Computed values

molybdomenite (PbSeO3) | LDA | cell volume V (10 atoms): 151.4 Å³ | volume per atom: 15.14 Å³
Au3Cu2Zn3 in P-62m | PET-OMat-S (machine-learned potential) | cell volume V (Z = 1): 127.0 Å³ | volume per atom: 15.87 Å³
Ba2SrAl2MoO9 in P-3m1 | GGA-PBEsol | cell volume V (15 atoms): 177.8 Å³ | volume per atom: 11.85 Å³
CaCu2AgZn2 in P-3m1 | SevenNet-l3i5 (machine-learned potential) | cell volume V: 106.1 Å³ | number of atoms in the cell: 6
HfTiNi2Si2 in P-4m2 | GGA-PBEsol | cell volume V: 88.94 Å³ | number of formula units Z: 1 | volume per atom: 14.82 Å³
PtCd2 in Fm-3m | LDA+SOC | cell volume V: 244.4 Å³ | number of formula units Z: 4 | volume per atom: 20.37 Å³
Cs3Rb2AuSb2 in R-3m | r²SCAN | cell volume V (hexagonal axes, Z = 3): 1044 Å³
ordered CdSe0.5Te0.5 in P3m1 | BLYP | cell volume V: 140.5 Å³ | number of atoms in the cell: 4
MgCdSiGeO6 in R3 | r²SCAN | cell volume V (hexagonal axes, 30 atoms): 282.5 Å³
La2ZnNiO6 in P2_1/c | HSEsol | cell volume V: 222.8 Å³ | number of formula units Z: 2
C5H12BaCl2O11P2 in C2/m | r2SCAN+rVV10 | cell volume V: 1478 Å³ | number of formula units Z: 4
KAgTcBr6 in P-31c | r2SCAN+rVV10 | cell volume V: 570.6 Å³ | number of formula units Z: 2
MoRu4Co3 in Cmm2 | PET-OMat-S (machine-learned potential) | cell volume V: 205.2 Å³ | number of atoms in the cell: 16 | volume per atom: 12.83 Å³
wurtzite HgTe in P63mc | GGA-PBEsol | cell volume V: 138.0 Å³ | number of formula units Z: 2 | volume per atom: 34.51 Å³
MnPtNi2 in P4/mmm | r²SCAN | cell volume V (Z = 1): 50.18 Å³
In2MoO6 in C2/c | r²SCAN | cell volume V (Z = 8): 867.6 Å³
BaFe4O7 in P6_3/m | r²SCAN (remark: not the ground state) | cell volume V (24 atoms): 323.4 Å³
Tl2MnSnS4 in I-42m | GGA-PBEsol | cell volume V: 382.1 Å³ | number of formula units Z: 2
SrAg2Al3 in P6/mmm | PET-OMAD-S (machine-learned potential) | cell volume V: 118.3 Å³ | number of formula units Z: 1
CaSrNb2O6 in Pmm2 | MACE-MPA-0 (machine-learned potential) | cell volume V (10 atoms): 134.7 Å³
L12 Pd3Pb | EAM (force field) | cell volume V (4 atoms): 72.72 Å³
Sr6AgPt in P-3 | PET-OMat-S (machine-learned potential) | cell volume V: 1083 Å³ | number of formula units Z: 3
PbTeO3 in P21/c | r²SCAN | cell volume V: 740.4 Å³ | number of formula units Z: 8 | volume per atom: 18.51 Å³
ScSBr in C2/m | LDA | cell volume V: 311.7 Å³ | number of atoms in the cell: 12